Computed values

| Crystal | Symmetry | Functional | Result |
|---|---|---|---|
| hafnium titanate | No. 109 | PBE0 | cell volume V (24 atoms) 274.3 Å³ |
| KMg₄PAs₂ | No. 123 | LDA | cell volume V (8 atoms) 185.7 Å³ |
| Mn4Fe2SiGe5 | Immm | SevenNet-0 (machine-learned potential) | cell volume V 355.9 Å³; number of formula units Z 2 |
| AgRhO₂ | No. 194 | r2SCAN | cell volume V 102.2 Å³; number of formula units Z 2; volume per atom 12.78 Å³ |
| SrZnO | P4/nmm | r2SCAN | cell volume V 204.0 Å³; number of atoms in the cell 12 |
| bismuth sulfate | No. 15 | r2SCAN+rVV10 | cell volume V 946.6 Å³; number of atoms in the cell 68; volume per atom 13.92 Å³ |
| MgCd₃Te₄ | No. 215 | PET-OMAD-S (machine-learned potential) | cell volume V 272.2 Å³; number of formula units Z 1; volume per atom 34.03 Å³ |
| palladium tetrafluoride | No. 109 | PBEsol | cell volume V 255.4 Å³; number of atoms in the cell 20 |
| MgZr₂In | No. 139 | PET-OMat-S (machine-learned potential) | cell volume V 175.2 Å³; number of formula units Z 2; volume per atom 21.90 Å³ |
| orthorhombic perovskite strontium zirconate | No. 62 | r2SCAN | cell volume V 277.7 Å³; number of formula units Z 4 |
| MoReTe₄ | No. 164 | PBE+D3(BJ) | cell volume V (Z = 2) 288.5 Å³ |
| TiMo3Co8 | P3m1 | PBEsol | cell volume V 139.0 Å³; number of formula units Z 1 |
| RaPo | No. 225 | r2SCAN+rVV10 | cell volume V 396.7 Å³; number of atoms in the cell 8 |
| CoSc₂O | No. 166 | SOGGA | cell volume V (hexagonal axes, Z = 3) 158.4 Å³; volume per atom 13.20 Å³ |
| κ-AlCo₃C | - | PBEsol | cell volume V (5 atoms) 49.82 Å³ |
| Y₅Se₄S | No. 139 | r2SCAN+rVV10 | cell volume V 462.8 Å³; number of formula units Z 2 |
| HfRuAl₂ | No. 216 | SCAN+rVV10 | cell volume V (Z = 4) 246.1 Å³ |
| In3Ga3Se2STe3 | P1 | HSE06+D3 | cell volume V (Z = 1) 359.6 Å³; volume per atom 29.97 Å³ |
| TbPtGe | No. 62 | r2SCAN | cell volume V 233.3 Å³; number of formula units Z 4 |
| Rh₈Cu | No. 139 | r2SCAN | cell volume V (18 atoms) 244.1 Å³ |
| Ag₂CaTiO₄ | No. 58 | PBE | cell volume V 229.6 Å³; number of atoms in the cell 16; volume per atom 14.35 Å³ |
| SrCa₂SnO | No. 123 | LDA | cell volume V 112.7 Å³; number of formula units Z 1; volume per atom 22.55 Å³ |
| FeIr₄In₃ | No. 123 | LDA | cell volume V 122.8 Å³; number of atoms in the cell 8 |
| rock-salt HfC | Fm-3m | revPBE | cell volume V 102.1 Å³; number of atoms in the cell 8 |